DFT results

Ti2MoPd in P4/mmm by DFT (r2SCAN) → C11 273 GPa, C12 144 GPa, C13 110 GPa, C33 287 GPa, C44 32.9 GPa, C66 43.8 GPa
Na2NHSO3 in Pccn by DFT (r2SCAN) → C44 13.5 GPa, C55 18.4 GPa, C66 15.5 GPa
RuO(SO4) in C2/c by DFT (r2SCAN) → C44 52.8 GPa, C55 146 GPa, C66 38.3 GPa, C15 59.7 GPa, C25 -16.4 GPa, C35 -70.6 GPa
Bi2Sn2Se5 in P-3m1 by r²SCAN+rVV10 → C11 87.0 GPa, C12 24.7 GPa, C13 25.0 GPa, C33 46.1 GPa, C44 26.2 GPa, C14 -12.7 GPa